Computed values

r²SCAN predicts that the molybdenum iron carbide Mo₄Fe₂C in Fd3̄m has a net magnetization of 0.60 Bohr magnetons per atom.
r²SCAN predicts that the tantalum chromium carbide TaCrC in P4/mmm has a net magnetization of 0.00 Bohr magnetons per atom.
r²SCAN gives the lithium ruthenium fluoride LiRuF₆ in R3̄ a net magnetization of 0.00 Bohr magnetons per atom.
r2SCAN+rVV10 predicts that vacancy-ordered double perovskite cesium hexachlorotellurate has a net magnetization of 0.00 Bohr magnetons per atom.